Calculated properties

A15 PtV3 in Pm-3n, (210) surface; PBE; surface energy 2.66 J/m2
β-Si3N4, (0001) surface, 5.9 Å slab; PW91; surface ionization energy 6.22 eV